Computed values

tetragonal gadolinium palladium phosphide GdPd₃P in P4/nmm was studied in DFT-r2SCAN, where its density equals 9.61 g/cm³, its energy above competing phases equals 10 meV/atom, its cohesive energy equals 4.88 eV/atom and its states at Fermi level equals 0.34 per eV per atom.
cubic Ca₃GeN in Pm-3m was studied in DFT-PBE, where its density equals 3.07 g/cm³, its energy above competing phases equals -17 meV/atom and its cohesive energy equals 3.68 eV/atom.
Within GFN1-xTB (tight binding), rock-salt titanium nitride (under biaxial strain of -1.5% in the (001) plane) is found to have a lowest optical phonon at the zone centre (negative if imaginary) of 247.1 cm⁻¹.
Within DFT-r2SCAN, hexagonal yttrium nickel silicide Y₄Ni₃Si₄ in P-6m2 is found to have a net moment of 0.00 μB/atom.
Within DFT-r2SCAN, tetragonal strontium palladium oxide SrPdO₂ in P4/mmm is found to have a density of 6.66 g/cm³, an energy above competing phases of 80 meV/atom and a cohesive energy of 4.71 eV/atom.
Within DFT-r2SCAN, rhombohedral EuTa₄C₃N₂ in R-3m is found to have a density of 13.28 g/cm³, an energy above competing phases of 6 meV/atom, a cohesive energy of 7.61 eV/atom and a states at Fermi level of 0.35 per eV per atom.
Within DFT-PBEsol, trigonal silicon carbide (SiC) in P3m1 (under uniaxial strain of +1% in the [1-100] direction) is found to have a mean transverse strain of -0.137 %.
orthorhombic mercuric oxide (HgO) in Pnma was studied in DFT-PBE, where its density equals 9.60 g/cm³, its energy above competing phases equals -316 meV/atom and its cohesive energy equals 1.96 eV/atom. Measurements on HgO (Pnma) find a density of 11.21 g/cm³ (montroydite, 298 K, X-ray density) and a cohesive energy of 2.0619 eV per atom (rhombic, 0 K).
orthorhombic magnesium osmium hydride Mg₂OsH₄ in Cmcm was studied in r²SCANh, where its calculated least direct gap equals 2.92 eV, its calculated band gap with spin-orbit coupling equals 2.26 eV, its density equals 5.72 g/cm³ and its energy above competing phases equals -12 meV/atom.
Within r²SCAN+rVV10, tetragonal lithium iodide LiI₂ in P4₂/mnm is found to have an energy of formation of -0.77 eV/atom.
hexagonal SrAg₃In₂ intermetallic in P6/mmm was studied in DFT-r2SCAN, where its net moment equals 0.00 μB/atom.
orthorhombic niobium molybdenum nickel boride NbMo₂NiB₃ in Cmcm was studied in r²SCAN+rVV10, where its density equals 8.51 g/cm³, its energy above competing phases equals 0 meV/atom, its cohesive energy equals 6.70 eV/atom and its states at Fermi level equals 0.26 per eV per atom.